Computed values

Q: What does r2SCAN give for Ti4SnB4S (space group No. 187)?
A: The volume is 11.8 Å³ per atom.

Task: estimate the r2SCAN result for orthorhombic zinc silicon nitride (space group No. 33).
Answer: density 4.91 g/cm³, energy above competing phases -206 meV/atom and cohesive energy 4.90 eV/atom